First-principles data

perturbation theory (r2SCAN) run on GaIn3O8Zn2 (R-3m, no. 166), temperature: 300, bands: hse06, carriers: electrons, doping: 19 finished: high-frequency dielectric constant ε∞ used in the AMSET calculation = 4.2
perturbation theory (r2SCAN) run on P2Sr (P2_1/c, no. 14) finished: high-frequency dielectric constant ε∞ used in the AMSET calculation = 8.5
perturbation theory (r2SCAN) run on YBiTe3 (Fddd), temperature: 600, bands: hse06, carriers: holes, doping: 19 finished: high-frequency dielectric constant ε∞ used in the AMSET calculation = 10.7
perturbation theory (r2SCAN) run on Sb2Se3 (C2/m, no. 12), temperature: 600, bands: hse06, carriers: electrons, doping: 19 finished: high-frequency dielectric constant ε∞ used in the AMSET calculation = 17.7
perturbation theory (r2SCAN) run on AsRb (P2_12_12_1, no. 19) finished: high-frequency dielectric constant ε∞ used in the AMSET calculation = 6.4
perturbation theory (r2SCAN) run on Al4InSb5 (Imm2, no. 44) finished: high-frequency dielectric constant ε∞ used in the AMSET calculation = 10.8
perturbation theory (r2SCAN) run on AlCuHg2Te4 (Pmn2_1, no. 31) finished: high-frequency dielectric constant ε∞ used in the AMSET calculation = 10.7
perturbation theory (r2SCAN) run on As2Sn (Pbam, no. 55), temperature: 300, bands: hse06, carriers: electrons, doping: 19 finished: high-frequency dielectric constant ε∞ used in the AMSET calculation = 14.4